DFT results

According to DFT (PBE), RbSb [P2_12_12_1, no. 19] has a density of 3.83 g cm⁻³, a signed distance to the hull of all other phases (positive above) of -36 meV atom⁻¹ and a cohesive energy per atom of 2.17 eV atom⁻¹. When it is measured, the density is 4.08 g/cm³ (X-ray).

According to DFT (r2SCAN), Pd2TlIn [Fm-3m, no. 225] has a density of 12.07 g cm⁻³, a signed distance to the hull of all other phases (positive above) of 98 meV atom⁻¹, a cohesive energy per atom of 3.50 eV atom⁻¹ and a DOS at EF of 0.29 per eV per atom.

According to DFT (r2SCAN), MgHf2S4 [P2/m, no. 10] has a density of 6.17 g cm⁻³, a signed distance to the hull of all other phases (positive above) of 72 meV atom⁻¹, a cohesive energy per atom of 5.42 eV atom⁻¹ and a DOS at EF of 0.33 per eV per atom.

At the DFT (r2SCAN) level, NaMn3O6 [P1, no. 1] shows a density of 4.36 g cm⁻³ and a cohesive energy per atom of 4.81 eV atom⁻¹.